Calculated properties

Within r²SCAN + SOC, n-type carriers in rhombohedral BaCN₂ is found to have a S (900 K, doping 1e+18 cm⁻³) of -610 uV/K, a S (900 K, doping 1e+19 cm⁻³) of -412 uV/K, a S (900 K, doping 1e+20 cm⁻³) of -220 uV/K and a S (900 K, doping 1e+21 cm⁻³) of -57 uV/K. Within r²SCAN + SOC, holes in ZnGa2Te3Se (space group P1) is found to have a S (900 K, doping 1e+18 cm⁻³) of 630 uV/K, a S (900 K, doping 1e+19 cm⁻³) of 435 uV/K, a S (900 K, doping 1e+20 cm⁻³) of 253 uV/K and a S (900 K, doping 1e+21 cm⁻³) of 112 uV/K. N-type carriers in Y₂CrO₆ (space group C2/c) was studied in HSE06 + SOC, where its S (900 K, doping 1e+18 cm⁻³) equals -846 uV/K, its S (900 K, doping 1e+19 cm⁻³) equals -647 uV/K, its S (900 K, doping 1e+20 cm⁻³) equals -449 uV/K and its S (900 K, doping 1e+21 cm⁻³) equals -254 uV/K. N-type carriers in α-Ta₂C (space group P-3m1) was studied in r²SCAN + SOC (remark: The undoped crystal's own electrons and holes change the coefficient by 10 μV/K or more up to 10²¹ per cm³ at 300 K, up to 10²¹ at 600 K and up to 10²¹ at 900 K, and the second set's often at heavier doping and lower temperature too. Those values hang on the overlap, and on giving electrons and holes the same relaxation time. r2SCAN can close a real gap. HSE06 gives these bands no gap), where its S (900 K, doping 1e+18 cm⁻³) equals -67 uV/K, its S (900 K, doping 1e+19 cm⁻³) equals -67 uV/K, its S (900 K, doping 1e+20 cm⁻³) equals -67 uV/K and its S (900 K, doping 1e+21 cm⁻³) equals -64 uV/K. N-type carriers in scheelite-type SmVO₄ was studied in DFT-HSE06, where its S (900 K, doping 1e+18 cm⁻³) equals -848 uV/K, its S (900 K, doping 1e+19 cm⁻³) equals -650 uV/K, its S (900 K, doping 1e+20 cm⁻³) equals -452 uV/K and its S (900 K, doping 1e+21 cm⁻³) equals -255 uV/K. Within r²SCAN + SOC, free holes in ZrNbO₄F (space group P222₁) is found to have a S (900 K, doping 1e+18 cm⁻³) of 802 uV/K, a S (900 K, doping 1e+19 cm⁻³) of 604 uV/K, a S (900 K, doping 1e+20 cm⁻³) of 407 uV/K and a S (900 K, doping 1e+21 cm⁻³) of 216 uV/K. Electrons in Bi2WO6 (space group C2/m) was studied in HSE06 + SOC, where its S (900 K, doping 1e+18 cm⁻³) equals -757 uV/K, its S (900 K, doping 1e+19 cm⁻³) equals -558 uV/K, its S (900 K, doping 1e+20 cm⁻³) equals -360 uV/K and its S (900 K, doping 1e+21 cm⁻³) equals -161 uV/K. Free holes in Na₂BO₂(OH) (space group Pnma) was studied in r²SCAN + SOC, where its S (900 K, doping 1e+18 cm⁻³) equals 822 uV/K, its S (900 K, doping 1e+19 cm⁻³) equals 623 uV/K, its S (900 K, doping 1e+20 cm⁻³) equals 425 uV/K and its S (900 K, doping 1e+21 cm⁻³) equals 225 uV/K. N-type carriers in CaGe(PO₄)₂ (space group C2/c) was studied in r²SCAN + SOC, where its S (900 K, doping 1e+18 cm⁻³) equals -643 uV/K, its S (900 K, doping 1e+19 cm⁻³) equals -446 uV/K, its S (900 K, doping 1e+20 cm⁻³) equals -261 uV/K and its S (900 K, doping 1e+21 cm⁻³) equals -128 uV/K. Within r²SCAN + SOC, holes in KNiIO6 (space group P312) (remark: The holes are so heavy that they may hop rather than move in bands, which the calculation assumes) is found to have a S (900 K, doping 1e+18 cm⁻³) of 825 uV/K, a S (900 K, doping 1e+19 cm⁻³) of 633 uV/K, a S (900 K, doping 1e+20 cm⁻³) of 434 uV/K and a S (900 K, doping 1e+21 cm⁻³) of 236 uV/K. Within r²SCAN + SOC, holes in BaMgGe (space group P4/nmm) (remark: The undoped crystal's own electrons and holes change the coefficient by 10 μV/K or more up to 10²⁰ per cm³ at 300 K, up to 10²⁰ at 600 K and up to 10²¹ at 900 K, and the second set's often at heavier doping and lower temperature too. Those values hang on the overlap, and on giving electrons and holes the same relaxation time. r2SCAN can close a real gap. HSE06 gives these bands no gap) is found to have a S (900 K, doping 1e+18 cm⁻³) of 29 uV/K, a S (900 K, doping 1e+19 cm⁻³) of 29 uV/K, a S (900 K, doping 1e+20 cm⁻³) of 37 uV/K and a S (900 K, doping 1e+21 cm⁻³) of 47 uV/K. N-type carriers in Te (space group R-3) was studied in HSE06 + SOC, where its S (900 K, doping 1e+18 cm⁻³) equals -86 uV/K, its S (900 K, doping 1e+19 cm⁻³) equals -455 uV/K, its S (900 K, doping 1e+20 cm⁻³) equals -325 uV/K and its S (900 K, doping 1e+21 cm⁻³) equals -151 uV/K. Within r²SCAN + SOC, n-type carriers in Ca₃Si₉B₃₆C (space group R3m) is found to have a S (900 K, doping 1e+18 cm⁻³) of -614 uV/K, a S (900 K, doping 1e+19 cm⁻³) of -416 uV/K, a S (900 K, doping 1e+20 cm⁻³) of -224 uV/K and a S (900 K, doping 1e+21 cm⁻³) of -87 uV/K. N-type carriers in ordered Mg₀.₁₂₅Cd₀.₈₇₅Te (space group F-43m) was studied in HSE06 + SOC, where its S (900 K, doping 1e+18 cm⁻³) equals -363 uV/K, its S (900 K, doping 1e+19 cm⁻³) equals -180 uV/K and its S (900 K, doping 1e+20 cm⁻³) equals -63 uV/K. Within HSE06 + SOC, free holes in Cu₂CdSnTe₄ (space group I-42m) is found to have a S (900 K, doping 1e+18 cm⁻³) of 2 uV/K, a S (900 K, doping 1e+19 cm⁻³) of 339 uV/K, a S (900 K, doping 1e+20 cm⁻³) of 209 uV/K and a S (900 K, doping 1e+21 cm⁻³) of 82 uV/K. Within HSE06 + SOC, n-type carriers in TaON (space group C2/m) is found to have a S (900 K, doping 1e+18 cm⁻³) of -737 uV/K, a S (900 K, doping 1e+19 cm⁻³) of -539 uV/K, a S (900 K, doping 1e+20 cm⁻³) of -342 uV/K and a S (900 K, doping 1e+21 cm⁻³) of -153 uV/K.